CaMg₄Pt₂ [P4₂/mnm, tetragonal]; r2SCAN meta-GGA; field gradient Vzz (Ca): -1.70 ×10²¹ V/m²; field gradient's asymmetry (Ca): 0.74; quadrupole coupling size (Ca): 1.68 MHz; highest NQR line (Ca): 0.340 MHz; field gradient Vzz (Mg): 1.80 ×10²¹ V/m²; field gradient's asymmetry (Mg): 0.44
LuPd₂Si [Pnma, orthorhombic]; r2SCAN meta-GGA; field gradient Vzz (Lu): -9.05 ×10²¹ V/m²; field gradient's asymmetry (Lu): 0.84; quadrupole coupling size (Lu): 764 MHz; highest NQR line (Lu): 151 MHz; field gradient Vzz (Pd): -5.50 ×10²¹ V/m²; field gradient's asymmetry (Pd): 0.66
Zr₂TaZn [P4/mmm, tetragonal]; r2SCAN meta-GGA; field gradient Vzz (Zr): 4.52 ×10²¹ V/m²; field gradient's asymmetry (Zr): 0.00; quadrupole coupling size (Zr): 19.2 MHz; highest NQR line (Zr): 5.77 MHz; field gradient Vzz (Ta): 21.1 ×10²¹ V/m²; field gradient's asymmetry (Ta): 0.00
SrScIrO₆ [P312, trigonal]; r2SCAN meta-GGA; field gradient Vzz (Sr): -3.42 ×10²¹ V/m²; field gradient's asymmetry (Sr): 0.00; quadrupole coupling size (Sr): 25.2 MHz; highest NQR line (Sr): 4.21 MHz; field gradient Vzz (Sc): 1.37 ×10²¹ V/m²; field gradient's asymmetry (Sc): 0.00
Y₂ZrIr₄Ga₃ [P4̄m2, tetragonal]; r2SCAN meta-GGA; field gradient Vzz (Y): 0.91 ×10²¹ V/m²; field gradient's asymmetry (Y): 0.29; field gradient Vzz (Zr): 2.86 ×10²¹ V/m²; field gradient's asymmetry (Zr): 0.00; quadrupole coupling size (Zr): 12.2 MHz; highest NQR line (Zr): 3.65 MHz
Y₅Ni₂Pt [I4/mcm, tetragonal]; r2SCAN meta-GGA; field gradient Vzz (Ni): 3.35 ×10²¹ V/m²; field gradient's asymmetry (Ni): 0.28; quadrupole coupling size (Ni): 13.1 MHz; highest NQR line (Ni): 6.66 MHz
Ca2PbI6 [R-3m]; r2SCAN+rVV10; field gradient Vzz (Ca): 0.26 ×10²¹ V/m²; field gradient's asymmetry (Ca): 0.00; quadrupole coupling size (Ca): 0.256 MHz; highest NQR line (Ca): 0.055 MHz; field gradient Vzz (Pb): 0.53 ×10²¹ V/m²; field gradient's asymmetry (Pb): 0.00
Sr₈In₂Sn [C2/m, monoclinic]; r2SCAN meta-GGA; field gradient Vzz (In): -8.13 ×10²¹ V/m²; field gradient's asymmetry (In): 0.67; quadrupole coupling size (In): 152 MHz; highest NQR line (In): 24.4 MHz; field gradient Vzz (Sn): 6.52 ×10²¹ V/m²; field gradient's asymmetry (Sn): 0.79
Na₂BeBr₄ [Pnma, orthorhombic]; r2SCAN+rVV10; field gradient Vzz (Be): -0.042 ×10²¹ V/m²; field gradient's asymmetry (Be): 0.25; quadrupole coupling size (Be): 0.054 MHz; highest NQR line (Be): 0.027 MHz
η-carbide Mo₆Co₆C; r2SCAN meta-GGA; field gradient Vzz (Mo): 5.71 ×10²¹ V/m²; field gradient's asymmetry (Mo): 0.21; quadrupole coupling size (Mo): 3.04 MHz; highest NQR line (Mo): 0.904 MHz; field gradient Vzz (C): 0.00 ×10²¹ V/m²
Sr2Mn2P2N [C2/m]; r2SCAN meta-GGA; field gradient Vzz (Sr): 1.96 ×10²¹ V/m²; field gradient's asymmetry (Sr): 0.76; quadrupole coupling size (Sr): 14.5 MHz; highest NQR line (Sr): 2.30 MHz; field gradient Vzz (Mn): -5.32 ×10²¹ V/m²; field gradient's asymmetry (Mn): 0.57
MgRh₂Bi [I4/mmm, tetragonal]; r2SCAN meta-GGA; field gradient Vzz (Bi): -6.38 ×10²¹ V/m²; field gradient's asymmetry (Bi): 0.00; quadrupole coupling size (Bi): 65.1 MHz; highest NQR line (Bi): 10.9 MHz
KInAs [C2/m, monoclinic]; r2SCAN+rVV10; field gradient Vzz (K): 1.12 ×10²¹ V/m²; field gradient's asymmetry (K): 0.90; quadrupole coupling size (K): 1.64 MHz; highest NQR line (K): 0.923 MHz; field gradient Vzz (In): -6.29 ×10²¹ V/m²; field gradient's asymmetry (In): 0.73
IrAsP [P21/c]; r2SCAN meta-GGA; field gradient Vzz (As): -14.3 ×10²¹ V/m²; field gradient's asymmetry (As): 0.64; quadrupole coupling size (As): 107 MHz; highest NQR line (As): 57.2 MHz; field gradient Vzz (P): 4.38 ×10²¹ V/m²; field gradient's asymmetry (P): 0.66
PbTh₂N₂ [I4/mmm, tetragonal]; r2SCAN meta-GGA; field gradient Vzz (N): 0.44 ×10²¹ V/m²; field gradient's asymmetry (N): 0.00; quadrupole coupling size (N): 0.218 MHz; highest NQR line (N): 0.163 MHz
La₂CuPuS₅ [Cmc2₁, orthorhombic]; r2SCAN meta-GGA; field gradient Vzz (Cu): 4.17 ×10²¹ V/m²; field gradient's asymmetry (Cu): 0.03; quadrupole coupling size (Cu): 22.2 MHz; highest NQR line (Cu): 11.1 MHz
La₂O₂Te [P6₃/mmc, hexagonal]; r2SCAN meta-GGA; field gradient Vzz (La): -4.41 ×10²¹ V/m²; field gradient's asymmetry (La): 0.00; quadrupole coupling size (La): 22.0 MHz; highest NQR line (La): 4.70 MHz; field gradient Vzz (O): -1.64 ×10²¹ V/m²; field gradient's asymmetry (O): 0.00
TiNbZnIn [Pmmm, orthorhombic]; r2SCAN meta-GGA; field gradient Vzz (In): -14.3 ×10²¹ V/m²; field gradient's asymmetry (In): 0.24; quadrupole coupling size (In): 267 MHz; highest NQR line (In): 44.3 MHz
Mn2PdTe4 [C2/m]; r2SCAN meta-GGA; field gradient Vzz (Mn): 0.31 ×10²¹ V/m²; field gradient's asymmetry (Mn): 0.69; quadrupole coupling size (Mn): 2.45 MHz; highest NQR line (Mn): 0.683 MHz; field gradient Vzz (Pd): -0.74 ×10²¹ V/m²; field gradient's asymmetry (Pd): 0.35
K₂SBr₆ [Fm3̄m, cubic]; r2SCAN+rVV10; field gradient Vzz (K): 0.00 ×10²¹ V/m²; field gradient Vzz (S): 0.00 ×10²¹ V/m²; field gradient Vzz (Br): 52.3 ×10²¹ V/m²; field gradient's asymmetry (Br): 0.00; quadrupole coupling size (Br): 391 MHz; highest NQR line (Br): 195 MHz
Y₃Ru₂Ga₃ [Cmcm, orthorhombic]; r2SCAN meta-GGA; field gradient Vzz (Ru): 4.94 ×10²¹ V/m²; field gradient's asymmetry (Ru): 0.12; quadrupole coupling size (Ru): 55.0 MHz; highest NQR line (Ru): 16.4 MHz
K₃SrCe₂S₆ [C2/m, monoclinic]; r2SCAN+rVV10; field gradient Vzz (Sr): 3.59 ×10²¹ V/m²; field gradient's asymmetry (Sr): 0.01; quadrupole coupling size (Sr): 26.5 MHz; highest NQR line (Sr): 4.41 MHz
Sr3TeO4Br2 [Amm2]; r2SCAN meta-GGA; field gradient Vzz (Te): -40.6 ×10²¹ V/m²; field gradient's asymmetry (Te): 0.00; field gradient Vzz (O): 9.81 ×10²¹ V/m²; field gradient's asymmetry (O): 0.46; quadrupole coupling size (O): 6.07 MHz; highest NQR line (O): 1.75 MHz
Nb₉Pt₄Ga [I4/mcm, tetragonal]; r2SCAN meta-GGA; field gradient Vzz (Ga): 6.65 ×10²¹ V/m²; field gradient's asymmetry (Ga): 0.00; quadrupole coupling size (Ga): 27.5 MHz; highest NQR line (Ga): 13.7 MHz
ordered Pd₂Ge₀.₅Si₀.₅ [Pnma, orthorhombic]; r2SCAN meta-GGA; field gradient Vzz (Ge): 7.73 ×10²¹ V/m²; field gradient's asymmetry (Ge): 0.63; quadrupole coupling size (Ge): 36.6 MHz; highest NQR line (Ge): 5.90 MHz; field gradient Vzz (Si): 0.83 ×10²¹ V/m²; field gradient's asymmetry (Si): 0.27
CsPa₂O₆ [Fd3̄m, cubic]; r2SCAN meta-GGA; field gradient Vzz (Cs): 0.00 ×10²¹ V/m²; field gradient Vzz (O): 1.44 ×10²¹ V/m²; field gradient's asymmetry (O): 0.28; quadrupole coupling size (O): 0.891 MHz; highest NQR line (O): 0.263 MHz
Mg₅AgGa₂ [Pbam, orthorhombic]; r2SCAN meta-GGA; field gradient Vzz (Ag): -2.47 ×10²¹ V/m²; field gradient's asymmetry (Ag): 0.67; field gradient Vzz (Ga): 3.47 ×10²¹ V/m²; field gradient's asymmetry (Ga): 0.52; quadrupole coupling size (Ga): 14.4 MHz; highest NQR line (Ga): 7.49 MHz
Tl₂NbSCl₅ [I4mm, tetragonal]; r2SCAN+rVV10; field gradient Vzz (Tl): 4.35 ×10²¹ V/m²; field gradient's asymmetry (Tl): 0.15; field gradient Vzz (Nb): -6.71 ×10²¹ V/m²; field gradient's asymmetry (Nb): 0.00; quadrupole coupling size (Nb): 51.9 MHz; highest NQR line (Nb): 8.66 MHz
Cd₂FeSbO₆ [R3, rhombohedral]; r2SCAN+U; field gradient Vzz (Fe): 2.76 ×10²¹ V/m²; field gradient's asymmetry (Fe): 0.01; field gradient Vzz (Sb): 1.72 ×10²¹ V/m²; field gradient's asymmetry (Sb): 0.00; quadrupole coupling size (Sb): 22.6 MHz; highest NQR line (Sb): 6.78 MHz
C20H15NO3 [P-1]; r2SCAN+rVV10; field gradient Vzz (N): -7.08 ×10²¹ V/m²; field gradient's asymmetry (N): 0.06; quadrupole coupling size (N): 3.50 MHz; highest NQR line (N): 2.68 MHz
Tl₃PaSn₂S₆ [C2/m, monoclinic]; r2SCAN+rVV10; field gradient Vzz (Pa): 13.2 ×10²¹ V/m²; field gradient's asymmetry (Pa): 0.40; field gradient Vzz (Sn): -0.50 ×10²¹ V/m²; field gradient's asymmetry (Sn): 0.60
Sc₃Ru₂PtGa₃ [P6̄2m, hexagonal]; r2SCAN meta-GGA; field gradient Vzz (Sc): 1.28 ×10²¹ V/m²; field gradient's asymmetry (Sc): 0.27; quadrupole coupling size (Sc): 6.80 MHz; highest NQR line (Sc): 1.45 MHz; field gradient Vzz (Ru): 6.09 ×10²¹ V/m²; field gradient's asymmetry (Ru): 0.00